Computed values

| crystal | symmetry | theory | result |
|---|---|---|---|
| Ca2Ni2Sn | Immm | r²SCAN | convex hull distance ΔE_hull 103 meV/atom; E_coh 3.70 eV per atom; density of states at the Fermi level 0.64 per eV per atom; unrenormalized Sommerfeld coefficient γ0 7.55 mJ/(mol K²); density ρ 5.09 g/cm³; formation energy E_f calculated with spin–orbit coupling (SOC) -0.357 eV per atom |
| hexagonal MgCr6P4 | P-6m2, no. 187 | r²SCAN | convex hull distance ΔE_hull 14 meV/atom; E_coh 3.76 eV per atom; density of states at the Fermi level 0.49 per eV per atom; unrenormalized Sommerfeld coefficient γ0 12.8 mJ/(mol K²); density ρ 5.01 g/cm³ |
| orthorhombic VAlB | Cmcm, no. 63 | r²SCAN | convex hull distance ΔE_hull 45 meV/atom; E_coh 5.40 eV per atom; density of states at the Fermi level 0.52 per eV per atom; unrenormalized Sommerfeld coefficient γ0 3.66 mJ/(mol K²); density ρ 4.53 g/cm³ |
| hexagonal Hf2Ta3Ir | P63/mmc, no. 194 | r²SCAN | convex hull distance ΔE_hull 0.0 meV/atom; E_coh 7.70 eV per atom; density of states at the Fermi level 0.54 per eV per atom; unrenormalized Sommerfeld coefficient γ0 7.62 mJ/(mol K²); density ρ 15.93 g/cm³; formation energy E_f calculated with spin–orbit coupling (SOC) -0.429 eV per atom |
| orthorhombic LaZrCo10 | Pmmm, no. 47 | r²SCAN | convex hull distance ΔE_hull 68 meV/atom; E_coh 4.76 eV per atom; density of states at the Fermi level 0.71 per eV per atom; unrenormalized Sommerfeld coefficient γ0 20.0 mJ/(mol K²); density ρ 8.22 g/cm³ |
| cubic ThV2Al20 | Fd-3m, no. 227 | r²SCAN | convex hull distance ΔE_hull 0.0 meV/atom; E_coh 4.01 eV per atom; density of states at the Fermi level 0.34 per eV per atom; unrenormalized Sommerfeld coefficient γ0 18.2 mJ/(mol K²); density ρ 3.84 g/cm³; formation energy E_f calculated with spin–orbit coupling (SOC) -0.221 eV per atom |
| hexagonal TaWGe | P-62m, no. 189 | r²SCAN | convex hull distance ΔE_hull 66 meV/atom; E_coh 6.76 eV per atom; density of states at the Fermi level 0.28 per eV per atom; unrenormalized Sommerfeld coefficient γ0 2.01 mJ/(mol K²); density ρ 15.2 g/cm³; formation energy E_f calculated with spin–orbit coupling (SOC) -0.154 eV per atom |
| orthorhombic BaRhZn2 | Cmcm, no. 63 | r²SCAN | convex hull distance ΔE_hull 12 meV/atom; E_coh 2.99 eV per atom; density of states at the Fermi level 0.63 per eV per atom; unrenormalized Sommerfeld coefficient γ0 5.96 mJ/(mol K²); density ρ 6.75 g/cm³ |
| orthorhombic Sc4CS2 | Cmmm, no. 65 | r²SCAN | convex hull distance ΔE_hull 38 meV/atom; E_coh 5.72 eV per atom; density of states at the Fermi level 0.45 per eV per atom; unrenormalized Sommerfeld coefficient γ0 7.35 mJ/(mol K²); density ρ 3.30 g/cm³ |
| rhombohedral Mn3Cr9S16 | R3m, no. 160 | r²SCAN | convex hull distance ΔE_hull 13 meV/atom; E_coh 4.23 eV per atom; density of states at the Fermi level 0.14 per eV per atom; unrenormalized Sommerfeld coefficient γ0 9.0 mJ/(mol K²); density ρ 3.69 g/cm³ |
| monoclinic Eu4Cl9 | C2/c, no. 15 | r2SCAN+rVV10 | convex hull distance ΔE_hull 0.0 meV/atom; E_coh 4.47 eV per atom; density of states at the Fermi level 1.31 per eV per atom; unrenormalized Sommerfeld coefficient γ0 40.2 mJ/(mol K²); density ρ 4.58 g/cm³ |
| Sc4CO3 | Pm-3m | r²SCAN | convex hull distance ΔE_hull 28 meV/atom; E_coh 6.72 eV per atom; density of states at the Fermi level 0.29 per eV per atom; unrenormalized Sommerfeld coefficient γ0 5.44 mJ/(mol K²); density ρ 4.37 g/cm³ |
| orthorhombic PrMnB4 | Pbam, no. 55 | r²SCAN | convex hull distance ΔE_hull 60 meV/atom; density of states at the Fermi level 0.25 per eV per atom; unrenormalized Sommerfeld coefficient γ0 3.60 mJ/(mol K²); density ρ 6.19 g/cm³; total magnetic moment without the 4f contribution 0.00 μB per formula unit |
| hexagonal Zr6MnAs2 | P-62m, no. 189 | r²SCAN | convex hull distance ΔE_hull 50 meV/atom; E_coh 5.50 eV per atom; density of states at the Fermi level 0.61 per eV per atom; unrenormalized Sommerfeld coefficient γ0 12.87 mJ/(mol K²); density ρ 6.98 g/cm³ |
| L21 Pd2HfIn | - | r²SCAN | convex hull distance ΔE_hull 0.0 meV/atom; E_coh 4.97 eV per atom; density of states at the Fermi level 0.55 per eV per atom; unrenormalized Sommerfeld coefficient γ0 5.16 mJ/(mol K²); density ρ 11.99 g/cm³; formation energy E_f calculated with spin–orbit coupling (SOC) -0.731 eV per atom |
| orthorhombic Y6GaS4 | Cmcm, no. 63 | r²SCAN | convex hull distance ΔE_hull 0.0 meV/atom; E_coh 5.40 eV per atom; density of states at the Fermi level 0.49 per eV per atom; unrenormalized Sommerfeld coefficient γ0 12.6 mJ/(mol K²); density ρ 4.81 g/cm³ |